Computed values

mercury indium selenide (HgIn$_2$Se$_4$) (C2, no. 5) was studied in PET-OMAD-S (machine-learned potential), where its unit cell volume (14 atoms) equals 395.2 Å³.
Ag$_3$Li$_2$Cd (P$\bar{3}$m1, no. 164) was studied in DFT-PBEsol, where its unit cell volume equals 97.33 Å³ and its number of atoms in the cell equals 6.